Q: What does r2SCAN+SOC give for MnFeCoGa in Pmmm?
A: The Co orbital magnetic moment (spin quantization axis along c) is 0.065 μ_B and the Co orbital moment for magnetization along the a axis is 0.061 μ_B.

Task: estimate the r2SCAN+rVV10 shifted to the HSE06 gap result for orthorhombic RbFeS2 in Immm.
Answer: refractive index along the a axis at 589 nm 2.70, real part of the refractive index for E ∥ b at 589 nm 2.46 and refractive index nc at 589 nm 2.30

Task: estimate the r2SCAN+rVV10 result for Cs2BaThS4 in P2/m.
Answer: single-crystal elastic constant C11 68.1 GPa, single-crystal elastic constant C12 21.8 GPa, single-crystal elastic constant C13 22.9 GPa, single-crystal elastic constant C22 70.8 GPa, single-crystal elastic constant C23 23.8 GPa and single-crystal elastic constant C33 62.0 GPa

Q: What does r²SCAN give for monoclinic barium superoxide in P2_1/c?
A: The Ba 5p electron count per atom (filled states) is 6.0, the band center ε_5p − E_VBM of occupied Ba states is -11.81 eV, the O 2p electron count per atom (filled states) is 4.2 and the band center ε_2p − E_VBM of occupied O states is -4.50 eV.

Task: estimate the G0W0@r2SCAN (with r2SCAN's spin-orbit coupling added) result for monoclinic ordered Mg2Ge0.25Si0.75O4 in Pm.
Answer: computed lowest direct energy gap at the G0W0 level including spin–orbit interaction 7.90 eV and computed minimum direct gap minus fundamental gap from G0W0 with spin-orbit coupling 0.00 eV

Task: estimate the r²SCAN result for FeGeOSe in Pca21.
Answer: VB1–VB2 splitting in the spin channel of the VBM 0.00 eV

Q: What does r²SCAN give for ZrMnPt2 in I4/mmm?
A: The color coordinate L* is 78, the a* is 4, the b* is 5 and the C*ab is 6.

Task: estimate the r2SCAN+SOC result for the (11-20) surface of BaLaAl2Ge2 in P-3m1 (6.4 Å film).
Answer: electron work function 3.56 eV